Computed values

Compound & Space group & Functional & Energy separation between the two highest valence bands [eV] \\
\hline
orthorhombic BaSr$_{2}$CdO$_{4}$ & No. 63 & DFT (r2SCAN) & 0.00 \\
tetragonal Ba$_{2}$Sr$_{2}$Bi$_{2}$S & No. 139 & r²SCAN+rVV10 & 0.03 \\
Y4Ti3SnO14 & R-3m & DFT (r2SCAN) & 0.00 \\
orthorhombic Sr$_{7}$SnP$_{6}$ & No. 72 & r²SCAN+rVV10 & 0.00 \\
tetragonal CH3O7PrS & P4_3 & r²SCAN+rVV10 & 0.05 \\
triclinic C$_{8}$H$_{18}$Cl$_{4}$Si$_{2}$ & No. 2 & r²SCAN+rVV10 & 0.83 \\
triclinic C$_{16}$H$_{16}$NO$_{2}$Ru & No. 2 & r²SCAN+rVV10 & 0.77 \\
monoclinic Al$_{3}$BN$_{4}$ & No. 8 & DFT (r2SCAN) & 0.01 \\
calcium zincate (CaZn$_{2}$(OH)$_{6}$·2H$_{2}$O) & - & DFT (r2SCAN) & 0.00 \\
tetragonal AlTiNbO$_{6}$ & No. 102 & DFT (r2SCAN) & 0.30 \\
triclinic Sc(NH$_{3}$)$_{2}$Cl$_{3}$ & No. 2 & r²SCAN+rVV10 & 0.00 \\
monoclinic LiAlTeSe & No. 9 & r²SCAN+rVV10 & 0.22 \\
Ac3Mg2VO9 & P-3m1 & DFT (r2SCAN) & 0.00 \\
rhombohedral Ba$_{8}$RhP$_{3}$Br$_{4}$ & No. 166 & r²SCAN+rVV10 & 0.03 \\
Na2Sr2MoO6 & C2/m & DFT (r2SCAN) & 0.15 \\
cubic Tl$_{2}$AgInF$_{6}$ & No. 225 & DFT (r2SCAN) & 0.00 \\
monoclinic K$_{2}$SmTmTe$_{4}$ & No. 10 & r²SCAN+rVV10 & 0.00 \\
triclinic C$_{15}$H$_{12}$BrFN$_{2}$O$_{4}$ & No. 1 & r²SCAN+rVV10 & 0.16 \\
AlGeO3 & P-31m & DFT (r2SCAN) & 0.73 \\
NaLuBeSe3 & Cmcm & DFT (r2SCAN) & 0.00 \\
rhombohedral LiGa(CO$_{3}$)$_{2}$ & No. 148 & DFT (r2SCAN) & 0.01 \\
orthorhombic Ba$_{2}$TaN$_{3}$ & No. 63 & DFT (r2SCAN) & 0.00 \\
hexagonal TbZn$_{3}$As$_{3}$ & No. 194 & DFT (r2SCAN) & 0.00 \\
orthorhombic Fr$_{2}$BeH$_{4}$ & No. 62 & DFT (r2SCAN) & 0.00 \\